When Na4CrSeCl3 (P4/nmm) is calculated with r2SCAN, the largest atomic moment is 3.70 μB, the magnetisation is 0.00 T and the lead of parallel spins over the best other order is -617 meV per magnetic atom.

When ordered Hf0.25Zr0.75O2 (P-4m2) is calculated with PBEsol+SOC, the mean electron mass is 0.81 electron masses.

When Ti3C2O (P63/mmc) is calculated with PBEsol with the coupling to phonons, the Sommerfeld coefficient γ is 5.10 mJ/(mol K²).

We ran r2SCAN+rVV10 on lithium metavanadate (LiVO3) (R3) and found that its density is 3.34 g/cm³ and its cohesive energy is 5.50 eV/atom. In the lab, LiVO3 (monoclinic, C2/c) shows a density of 3.0005 g/cm³.

We ran PET-OMAD-S (machine-learned potential) on Ti3TaC4 (Pm-3m) and found that its transverse speed of sound in a polycrystal is 4.771 km/s and its elastic Debye temperature is 726.1 K.

We ran r2SCAN on W2EuNaO6 (Imm2) and found that its net moment is 0.68 μB per atom.

When MnP-type RhSb is calculated with PBE, the density is 9.82 g/cm³, the energy above competing phases is -71 meV/atom, the cohesive energy is 4.68 eV/atom and the states at Fermi level is 0.42 per eV per atom. In experiments on it, the density is 10.27 g/cm³ (MnP type, bracketed value, consistent with X-ray cell).

We ran r2SCAN+U on Mn2NiCl6 (Pnnm) and found that its energy above competing phases is 36 meV/atom.

We ran r2SCAN on LuNaO2 (R-3m) and found that its volume is 13.1 Å³ per atom.

When ThBiY2O4 (P4/mmm) is calculated with r2SCAN+rVV10, the net moment is 0.00 μB per atom.

We ran r2SCAN with the coupling to phonons on MoVTiB2 (Pmc21) and found that its Sommerfeld coefficient γ in r2SCAN is 2.96 mJ/(mol K²).

When half-Heusler SnNiTh is calculated with HSE06, the theoretical band gap is 0.56 eV.

When K2NbO3(OH) (Pc) is calculated with r2SCAN, the largest longitudinal piezoelectric stress coefficient is 7.28 C/m², the largest longitudinal piezoelectric strain coefficient is 199.8 pC/N, the largest longitudinal piezoelectric voltage coefficient is 91.7 mV m/N, the largest piezoelectric shear coefficient is 271.7 pC/N, the hydrostatic piezoelectric coefficient is 49.3 pC/N and the largest coupling of a longitudinal thickness vibration is 51.0 %.

We ran r2SCAN on PbSc2 (I4/mmm) and found that its density is 6.66 g/cm³, its energy above competing phases is 22 meV/atom, its cohesive energy is 4.13 eV/atom and its states at Fermi level is 0.80 per eV per atom.

We ran HSE06 on Cs3Tl(TeO3)2 (P-3) and found that its theoretical band gap is 3.62 eV.

We ran r2SCAN+U on V7K4O16 (Cm) and found that its density is 2.57 g/cm³ and its energy above competing phases is 84 meV/atom.